compound, symmetry, method, remark, result
VMoIr₁₀, "Imm2, No. 44", PET-OMat-S (machine-learned potential), -, unit cell volume 346.4 Å³; number of atoms in the cell 24; volume per atom 14.43 Å³
Hg₂SeTe, "R3m, No. 160", r²SCAN+rVV10, doubtful, unit cell volume (hexagonal axes) 311.2 Å³; number of formula units Z 3; volume per atom 25.93 Å³
BaMn4GeSe3, Amm2, r²SCAN, -, unit cell volume 513.9 Å³; number of atoms in the cell 18
Ce₁₅B₈N₂₅, "R3̄c, No. 167", B3LYP, -, unit cell volume (hexagonal axes) 3845 Å³; number of atoms in the cell 288; volume per atom 13.35 Å³
MoReS₄, "P6̄m2, No. 187", rev-vdW-DF2, -, unit cell volume (Z = 1) 106.0 Å³
SnSi₇C₅Ge₃, "Pm, No. 6", PBEsol, -, unit cell volume 218.0 Å³; number of atoms in the cell 16
Mg₂TiVWN₅, "P6₃mc, No. 186", r²SCAN, -, unit cell volume 190.0 Å³; number of atoms in the cell 20; volume per atom 9.500 Å³
Ba₂Nb₄O₇, "P4/mmm, No. 123", r²SCAN, -, unit cell volume (26 atoms) 378.3 Å³
cadmium sulphide (CdS), "Cmmm, No. 65", r²SCAN, -, unit cell volume (12 atoms) 269.8 Å³
SnBr2, C2/m, BEEF-vdW, -, unit cell volume (Z = 6) 638.0 Å³
ordered ZnSe₀.₂S₀.₈, "I4̄, No. 82", HSE06, -, unit cell volume 411.2 Å³; number of atoms in the cell 20
BaTaP2, R-3m, vdW-DF-C09, -, unit cell volume (hexagonal axes) 262.6 Å³; number of formula units Z 3; volume per atom 21.88 Å³
monazite-type praseodymium orthovanadate, -, r²SCAN, -, unit cell volume 326.2 Å³; number of formula units Z 4
tetragonal strontium stannate, -, LDA, -, unit cell volume 260.6 Å³; number of formula units Z 4
InLiP₂O₆, "C2, No. 5", PBE+D3(BJ), -, unit cell volume (20 atoms) 237.9 Å³
1T-niobium ditelluride, "P3̄m1, No. 164", vdW-DF-cx, -, unit cell volume 77.01 Å³; number of formula units Z 1
Ti₇Cr, "I4/mmm, No. 139", MACE-MPA-0 (machine-learned potential), -, unit cell volume 259.6 Å³; number of atoms in the cell 16; volume per atom 16.22 Å³
matlockite-type SrFCl, -, PBEsol, -, unit cell volume (Z = 2) 115.7 Å³
Rb2NaInI4, P2/m, PBEsol, -, unit cell volume 338.8 Å³; number of atoms in the cell 8
Rb5LiO2S, P4/mmm, r²SCAN+rVV10, -, unit cell volume 266.8 Å³; number of formula units Z 1; volume per atom 29.64 Å³
TiCoGe₂Si₂, "R3m, No. 160", r²SCAN+rVV10, -, unit cell volume (hexagonal axes) 273.8 Å³; number of atoms in the cell 18
InOH, "Fddd, No. 70", SevenNet-0+D3(BJ) (machine-learned potential), -, unit cell volume 576.6 Å³; number of atoms in the cell 48
Ga₈BiAs₆N, "F4̄3m, No. 216", r²SCAN, -, unit cell volume 1421 Å³; number of atoms in the cell 64
LaCu₂, "P6/mmm, No. 191", r²SCAN, -, unit cell volume 61.84 Å³; number of atoms in the cell 3